RbCd$_{4}$P$_{2}$As (R$\bar{3}$m) (+1.5% biaxial strain in the (0001) plane, other dimensions held) was studied in BEEF-vdW, where its strain energy E$_{s}$ equals 2.989 meV per atom and its average in-plane stress (σ$_{xx}$ + σ$_{yy}$)/2 (tensile > 0) equals 1.413 GPa.
Within DFT-r2SCAN, La3Ni2Sn7 (Cmmm) (-2.4% uniaxial strain along [010]) (remark: doubtful) is found to have a strain energy E$_{s}$ of 5.683 meV per atom.
Within DFT-PBEsol, SnSi3Ge6 (Cm) (+2.25% shear strain between [010] and [100]) is found to have a strain energy E$_{s}$ of 1.376 meV per atom and a shear component of the stress tensor of 0.855 GPa.
palmierite-type Ba$_{3}$Nb$_{2}$O$_{8}$ (R$\bar{3}$m) (-1% biaxial strain in the (10-10) plane) was studied in SevenNet-0 (machine-learned potential), where its strain energy E$_{s}$ equals 1.427 meV per atom and its average in-plane stress (σ$_{xx}$ + σ$_{yy}$)/2 (tensile > 0) equals -1.268 GPa.
Within DFT (LDA), Ag$_{2}$ZnSiSSe$_{3}$ (Cm) (-1.6% biaxial strain in the (100) plane) is found to have a strain energy E$_{s}$ of 3.893 meV per atom and an average in-plane stress (σ$_{xx}$ + σ$_{yy}$)/2 (tensile > 0) of -1.729 GPa.
Within DFT-PBEsol, Ca$_{3}$Cd$_{2}$Cu$_{2}$As$_{4}$ (P$\bar{3}$m1) (-0.75% biaxial strain in the (11-20) plane) is found to have a strain energy E$_{s}$ of 0.931 meV per atom and an average in-plane stress (σ$_{xx}$ + σ$_{yy}$)/2 (tensile > 0) of -0.958 GPa.
B2PSb (R3m) (+1.5% uniaxial strain along [0001], other dimensions held) was studied in DFT-r2SCAN, where its strain energy E$_{s}$ equals 3.257 meV per atom and its tension-positive uniaxial stress equals 4.721 GPa.
Within DFT-PBEsol, delafossite silver indium oxide (R$\bar{3}$m) (-1.6% biaxial strain in the (11-20) plane) is found to have a strain energy E$_{s}$ of 6.430 meV per atom and an average in-plane stress (σ$_{xx}$ + σ$_{yy}$)/2 (tensile > 0) of -4.231 GPa.